Calculated properties

Calculations on LaAg5 (P6/mmm) with r2SCAN meta-GGA yield a ΔHf of -0.11 eV per atom.
Calculations on F on Se's site in CsTeSe3 (P21/c) (site 4e at 0.12 0.6 0.47) with HSE06 hybrid DFT (remark: further charges may be stable) yield a (+/0) thermodynamic transition level above the valence band edge of 0.30 eV, a (+/0) thermodynamic transition level below the conduction band edge of 1.00 eV, a (0/−) thermodynamic transition level above the valence band edge of 0.44 eV and a (0/−) thermodynamic transition level below the conduction band edge of 0.86 eV.
With r2SCAN with HSE06 band edges, we obtain for a missing Fe atom (v_{Fe}) in FeSe2 (Pa-3) (remark: further charges may be stable) a (4+/3+) thermodynamic transition level above the valence band edge of 0.80 eV, a (4+/3+) thermodynamic transition level below the conduction band edge of 0.79 eV, a (3+/2+) thermodynamic transition level above the valence band edge of 1.05 eV, a (3+/2+) thermodynamic transition level below the conduction band edge of 0.54 eV, a (2+/+) thermodynamic transition level above the valence band edge of 1.17 eV and a (2+/+) thermodynamic transition level below the conduction band edge of 0.41 eV.
Calculations on AuCoO2 (R-3m) with HSE06 hybrid DFT yield a calculated widest DOS gap near the Fermi level EF of 1.429 eV and a calculated HOMO-LUMO energy gap ΔEHL of 1.429 eV.